{"formula": "BiIn", "sg": "#59", "xc": "DFT (PBEsol)", "unit cell volume (Z = 2) [Å³]": 116.0, "volume per atom [Å³]": 29.00}
{"formula": "Au3Mo2Ni3", "sg": "#59", "xc": "MACE-MPA-0 (machine-learned potential)", "cell volume [Å³]": 236.4, "number of atoms in the cell": 16}
{"formula": "fergusonite LuNbO4", "sg": "#15", "xc": "DFT (r2SCAN)", "unit-cell volume (Z = 4) [Å³]": 284.6, "volume per atom [Å³]": 11.86}
{"formula": "O2V", "sg": "#205", "xc": "DFT (r2SCAN)", "unit cell volume [Å³]": 109.0, "number of atoms in the cell": 12, "volume per atom [Å³]": 9.083}
{"formula": "Hg4SSe2Te", "sg": "Pmm2", "xc": "DFT (r2SCAN)", "unit cell volume [Å³]": 241.4, "number of atoms in the cell": 8}
{"formula": "NiSe2", "sg": "P-3m1", "xc": "DFT (LDA)", "unit cell volume (3 atoms) [Å³]": 50.06}
{"formula": "As5Nb3PTa3", "sg": "#8", "xc": "DFT (PBEsol)", "cell volume (24 atoms) [Å³]": 404.3}
{"formula": "AlGa5N6", "sg": "#8", "xc": "GFN1-xTB (tight binding)", "unit cell volume (24 atoms) [Å³]": 308.4}
{"formula": "CdGeHfMgO6", "sg": "#146", "xc": "DFT (r2SCAN)", "unit cell volume (hexagonal axes) [Å³]": 330.7, "number of atoms in the cell": 30}
{"formula": "MgSrTl2", "sg": "#225", "xc": "MACE-MPA-0 (machine-learned potential)", "cell volume [Å³]": 467.3, "number of atoms in the cell": 16}
{"formula": "PbSe3", "sg": "#11", "xc": "r2SCAN+rVV10", "conventional cell volume (Z = 2) [Å³]": 236.2, "volume per atom [Å³]": 29.52}
{"formula": "AgRh3", "sg": "#221", "xc": "DFT (LDA)", "unit cell volume (4 atoms) [Å³]": 55.87}
{"formula": "C2HfMg2V3", "sg": "#156", "xc": "PET-OMat-S (machine-learned potential)", "volume of the conventional unit cell [Å³]": 117.3, "number of atoms in the cell": 8}
{"formula": "Li3Sc(BO3)2", "sg": "P21/c", "xc": "DFT (r2SCAN)", "volume of the conventional unit cell [Å³]": 229.9, "number of atoms in the cell": 24}
{"formula": "C2CoLiO6", "sg": "#148", "xc": "DFT (r2SCAN)", "conventional cell volume (hexagonal axes, Z = 3) [Å³]": 255.3, "volume per atom [Å³]": 8.510}
{"formula": "Mg3S2Se", "sg": "#8", "xc": "PET-OMAD-S+D3(BJ) (machine-learned potential)", "unit cell volume (24 atoms) [Å³]": 551.0}